tetragonal strontium thioaluminate (SrAl2S4) (space group I422) by SG4 => unit-cell volume 317.2 Å³, number of atoms in the cell 14
trigonal C2SiTa (space group P3m1) by PET-MAD-S 1.6 (machine-learned potential) => unit-cell volume 97.64 Å³, number of formula units Z 2, volume per atom 12.21 Å³